r2SCAN+rVV10 predicts that La3Sb2S in #71 has a Fermi-level density of states g(EF) in the presence of SOC of 0.34 per eV per atom.